DFT results

Crystal	Symmetry	Theory	Calculated band gap in one spin channel [eV]
Sr8CoFe7O24	Pm-3m	hybrid DFT (HSE06)	1.44
Cu3Mn3Se8	R-3m	hybrid DFT (HSE06)	1.56
NiInO3	Pnma	hybrid DFT (HSE06)	3.92